Computed values

Task: estimate the r2SCAN meta-GGA result for SrRh2Se4O12 (space group P2/m, No. 10).
Answer: rms displacement along one axis at 0 K (Sr) 0.042 Å, rms displacement along one axis at 0 K (Rh) 0.032 Å, rms displacement along one axis at 0 K (Se) 0.037 Å and rms displacement along one axis at 0 K (O) 0.060 Å

Q: What does HSE06 hybrid DFT give for MnCuRbTe2 (space group I-4m2, No. 119) (uniaxially strained by -2.4% along [001])?
A: The largest spin moment on one atom is 4.448 μB, the energy relative to the unstrained cell is 1.791 meV/atom and the uniaxial stress, positive in tension is -0.737 GPa.

Task: estimate the r²SCAN+U result for CuCo3P4O16 (space group Pm, No. 6).
Answer: nearest neighbours (P–O) 1.50 Å, nearest neighbours (Cu–O) 1.81 Å and nearest neighbours (Co–O) 1.85 Å

Q: What does r²SCAN+U give for NbFeCa2O6 (space group P2_1/c, No. 14)?
A: The Curie Weiss temperature is -107 K.

Q: What does r²SCAN+U give for Co2P2O7 (space group P-1, No. 2)?
A: The bulk over shear modulus is 2.44, the longitudinal sound speed is 7.31 km/s, the transverse sound speed is 3.76 km/s, the mean sound speed is 4.21 km/s, the Debye temperature is 567 K and the minimum lattice thermal conductivity is 1.7 W/(m K).

Q: What does DFT (PBEsol) give for GaAsS4 (space group I-4)?
A: The lowest optical phonon at the zone centre (negative if imaginary) is 79.32 cm⁻¹, the mean electronic relative permittivity is 6.440, the long-wavelength refractive index (mean over directions) is 2.538 and the birefringence (extraordinary less ordinary index) is 0.088.

Q: What does r²SCAN+rVV10 give for RuO2(100) on top of ZnF2(100), lattice match 4?
A: The shortest distance across is 1.96 Å and the interface dipole is -0.955 eV.

Task: estimate the r2SCAN meta-GGA result for IrZnSbO6 (space group P4_2nm, No. 102).
Answer: hole mass (in the ab plane) 4.6 m_e and hole mass (along c) 0.87 m_e

Task: estimate the r2SCAN meta-GGA result for GaCoLa2C (space group P4/mmm, No. 123).
Answer: elastic constant (C11) 157 GPa, elastic constant (C12) 39.3 GPa, elastic constant (C13) 31.9 GPa, elastic constant (C33) 233 GPa, elastic constant (C44) 35.9 GPa and elastic constant (C66) 23.1 GPa

Task: estimate the r2SCAN meta-GGA result for Pd4RhFe4 (space group I4/mmm, No. 139).
Answer: volume 13.8 Å³/atom

Q: What does r²SCAN+rVV10 give for In3Tl3GeBr8 (space group R-3m, No. 166)?
A: The energy above hull is 139 meV/atom, the cohesive energy is 2.79 eV/atom, the density is 4.98 g/cm³ and the formation energy with spin-orbit coupling is -0.686 eV/atom.

Q: What does r²SCAN with spin–orbit coupling give for holes in In2CaBa2O6 (space group I4/mmm, No. 139)?
A: The Seebeck coefficient at 300 K (doping 1e+18 per cm³) is 541 μV/K, the Seebeck coefficient at 300 K (doping 1e+19 per cm³) is 344 μV/K, the Seebeck coefficient at 300 K (doping 1e+20 per cm³) is 155 μV/K and the Seebeck coefficient at 300 K (doping 1e+21 per cm³) is 47 μV/K.

Task: estimate the r2SCAN meta-GGA result for Zr5Al4 (space group P63/mcm).
Answer: states at the Fermi level per eV per atom of its element (Zr 4d) 0.94 and states at the Fermi level per eV per atom of its element (Al 3p) 0.26

Q: What does DFT (PBEsol) give for BiNbTi2 (space group P4_2/mmc, No. 131)?
A: The volume is 18.3 Å³/atom.

Q: What does r2SCAN meta-GGA give for Au3Cs4 (space group I-43d, No. 220) (remark: metallic, and in good metals electrons carry most of the heat)?
A: The bulk over shear modulus is 2.14, the longitudinal sound speed is 1.72 km/s, the transverse sound speed is 0.92 km/s, the mean sound speed is 1.03 km/s, the Debye temperature is 86 K and the minimum lattice thermal conductivity is 0.16 W/(m K).

Task: estimate the r²SCAN+rVV10 result for Eu2SBr2 (space group R-3m, No. 166).
Answer: site moments (Eu) 6.84 μB, site moments (S) -0.06 μB and site moments (Br) -0.03 μB

Task: estimate the HSE06 hybrid DFT result for MnLaBaO4 (space group I4mm, No. 107).
Answer: calculated gap of one spin 4.01 eV

Q: What does r2SCAN meta-GGA give for Rb2SOF4 (space group Cmcm, No. 63)?
A: The volume is 17.4 Å³/atom.

Q: What does r2SCAN meta-GGA give for the Ga_In–v_O pair in cubic In2O3?
A: The lowest energy found relative to the nearest pair (charge +2, 3.83 Å apart) is 0.62 eV, the lowest energy found relative to the nearest pair (charge +2, 4.03 Å apart) is 0.57 eV, the lowest energy found relative to the nearest pair (charge +2, 4.28 Å apart) is 0.58 eV, the lowest energy found relative to the nearest pair (charge +2, 4.3 Å apart) is 0.55 eV, the lowest energy found relative to the nearest pair (charge +2, 4.31 Å apart) is 0.61 eV and the lowest energy found relative to the nearest pair (charge +2, 4.34 Å apart) is 0.56 eV.

Task: estimate the r²SCAN with the RPA's correction result for fcc Cu.
Answer: mean energy of a set of vacancies with the RPA's correction 1.22 eV

Task: estimate the r2SCAN meta-GGA result for ZnSrBa2 (space group P4mm, No. 99).
Answer: energy above hull 20 meV/atom, cohesive energy 1.93 eV/atom and density 3.79 g/cm³

Task: estimate the r²SCAN+rVV10 result for TlCs2GeCl5 (space group Cmc2_1, No. 36).
Answer: band centre from the valence band top (filled shells, Ge 4s) -6.01 eV, electrons per atom (filled shells, Ge 4p) 1.6, electrons per atom (filled shells, Cl 3p) 5.5 and band centre from the valence band top (filled shells, Cl 3p) -2.38 eV

Q: What does r²SCAN+rVV10, for its lowest face give for Sc3AsTe2 (space group R-3m, No. 166)?
A: The surface energy is 0.91 J/m² and the work function is 3.76 eV.

Task: estimate the r²SCAN+rVV10 result for PbCa2NaCl8 (space group P2/m, No. 10).
Answer: energy above hull 68 meV/atom, cohesive energy 3.67 eV/atom, density 3.00 g/cm³ and formation energy with spin-orbit coupling -2.054 eV/atom